{"formula": "AuBi", "sg": "R3̄m", "xc": "r2SCAN+rVV10", "net moment [μB per atom]": 0.00}
{"formula": "Cu₆Sb", "sg": "P4/mmm", "xc": "PBEsol", "resistivity at 300 K [μΩ cm]": 7.3}
{"formula": "Na5InO4", "sg": "P-4m2", "xc": "r²SCAN", "density [g/cm³]": 3.19, "energy above competing phases [meV/atom]": 48, "cohesive energy [eV/atom]": 3.43}
{"formula": "TiVO₃", "sg": "R3̄", "xc": "r2SCAN+rVV10", "density [g/cm³]": 4.78, "energy above competing phases [meV/atom]": -36, "cohesive energy [eV/atom]": 6.72}
{"formula": "ScRh₃B₂", "sg": "P6/mmm", "xc": "r2SCAN+rVV10", "remark": "the magnetic order is undecided", "largest atomic moment [μB]": 0.23, "magnetisation [T]": 0.00, "size of the spin polarisation at Fermi level [%]": 0.0, "lead of parallel spins over the best other order [meV per magnetic atom]": -1}
{"formula": "SiCO₄", "sg": "C222₁", "case": "neutral Oᵢ, 24-atom cell, μi = μi(pure element)", "xc": "SCAN", "remark": "doubtful: it includes the strain energy of another functional's geometry", "defect formation energy [eV]": 1.96}
{"formula": "TiN (titanium mononitride)", "sg": "Fm3̄m", "case": "in the HfN lattice", "xc": "LDA", "bulk modulus [GPa]": 118, "measured": "unstrained TiN (rock salt (B1), Fm-3m): bulk modulus = 288 GPa"}
{"formula": "Sr2Ru2Rh3B4", "sg": "Fmmm", "xc": "PBEsol", "density [g/cm³]": 7.81, "states at Fermi level [per eV per atom]": 0.46}
{"formula": "diamond (carbon)", "xc": "PBEsol", "static permittivity": 5.9, "measured": "static permittivity = 5.7 (cubic)"}
{"formula": "LaZnSbO", "sg": "P4/nmm", "xc": "r2SCAN+rVV10", "energy of formation [eV per atom]": -1.96}
{"formula": "GaAl₂AsSb₂", "sg": "Cm", "xc": "PBEsol", "volume [Å³ per atom]": 26.9}
{"formula": "Gd₂In", "sg": "P6₃/mmc", "xc": "r2SCAN+rVV10", "bulk modulus [GPa]": 56}
{"formula": "SrCu₂S₂", "sg": "Fmmm", "xc": "r²SCAN", "volume [Å³ per atom]": 19.8}
{"formula": "CaRhH₇", "sg": "Imm2", "xc": "r²SCAN", "volume [Å³ per atom]": 9.9}
{"formula": "Ta₃TiC₄", "sg": "Pm3̄m", "xc": "r²SCAN", "remark": "doubtful", "density of states within about 0.2 eV of the Fermi level [states/eV per atom]": 0.277}
{"formula": "ordered HgSe₀.₄Te₀.₆ (100)", "sg": "Imm2", "case": "film 9.2 angstroms in thickness", "xc": "PBE", "surface electron affinity [eV]": 4.50}